C3 Re1 W2(11-20) surface (P-62c) by r2SCAN → surface formation energy 3.62 J m-2
Ag6 Ge1 O8 S1 (I4<sub>1</sub>/amd), neutral Ag vacancy (V<sub>Ag</sub>), in the silver-rich limit, 8e position at fractional coordinates 0, 0.25, 0.11 by r2SCAN → unrelaxed formation energy E<sub>f</sub> 0.98 eV, change in total magnetization 0.0 μ_B
Al1 Ga2 N4 Sc1 (Pmm2) by MVS → optical transition energy (median) 7.558 eV
R-3m Sr3P2O8(0001) on C2/c Ta2O5(100) by r2SCAN+rVV10 with HSE06 band edges → valence-band offset (Sr<sub>3</sub>P<sub>2</sub>O<sub>8</sub> minus Ta<sub>2</sub>O<sub>5</sub>) 0.89 eV, conduction-band offset (Sr<sub>3</sub>P<sub>2</sub>O<sub>8</sub> minus Ta<sub>2</sub>O<sub>5</sub>) 3.74 eV